We ran r²SCAN on ordered ScMg0.5Zn2.5 in #38 and found that its hull distance is 63 meV/atom, its cohesive energy is 2.42 eV atom⁻¹, its D(E_F) is 0.46 per eV per atom, its Sommerfeld constant without mass enhancement is 4.28 mJ/(mol K²) and its density ρ is 5.40 g cm⁻³. We ran r²SCAN on Hf2Fe5GeB2 in #127 and found that its hull distance is 196 meV/atom, its cohesive energy is 5.52 eV atom⁻¹, its D(E_F) is 0.45 per eV per atom, its Sommerfeld constant without mass enhancement is 10.6 mJ/(mol K²), its density ρ is 10.42 g cm⁻³ and its ΔE_f with SOC is -0.296 eV atom⁻¹. When Fe13Ge3 in Pm-3m is calculated with r²SCAN, the hull distance is 31 meV/atom, the cohesive energy is 4.55 eV atom⁻¹, the D(E_F) is 0.65 per eV per atom, the Sommerfeld constant without mass enhancement is 24.6 mJ/(mol K²) and the density ρ is 8.14 g cm⁻³. We ran r²SCAN on Au3InGaSb in P21/m and found that its hull distance is 57 meV/atom, its cohesive energy is 3.14 eV atom⁻¹, its D(E_F) is 0.37 per eV per atom, its Sommerfeld constant without mass enhancement is 5.16 mJ/(mol K²), its density ρ is 12.05 g cm⁻³ and its ΔE_f with SOC is -0.135 eV atom⁻¹. We ran r²SCAN on intermetallic Sc2Ru3Al2 in #12 and found that its hull distance is 58 meV/atom, its cohesive energy is 5.49 eV atom⁻¹, its D(E_F) is 0.22 per eV per atom, its Sommerfeld constant without mass enhancement is 3.57 mJ/(mol K²) and its density ρ is 6.80 g cm⁻³. We ran r²SCAN on calcium magnesium oxide (Ca3MgO) in #221 and found that its hull distance is 84 meV/atom, its cohesive energy is 3.40 eV atom⁻¹, its D(E_F) is 0.52 per eV per atom, its Sommerfeld constant without mass enhancement is 6.15 mJ/(mol K²) and its density ρ is 2.19 g cm⁻³. We ran r²SCAN on cobalt titanium sulfide (CoTi3S6) in #163 and found that its hull distance is 0.0 meV/atom, its cohesive energy is 5.06 eV atom⁻¹, its D(E_F) is 0.38 per eV per atom, its Sommerfeld constant without mass enhancement is 9.0 mJ/(mol K²) and its density ρ is 3.82 g cm⁻³. Experimentally, Co0.3333TiS2 (alloy) has a Sommerfeld coefficient of 30 mJ/(mol K²). When La5As4Br in #87 is calculated with r²SCAN+rVV10, the hull distance is 6 meV/atom, the cohesive energy is 5.35 eV atom⁻¹, the D(E_F) is 0.35 per eV per atom, the Sommerfeld constant without mass enhancement is 8.2 mJ/(mol K²) and the density ρ is 6.11 g cm⁻³.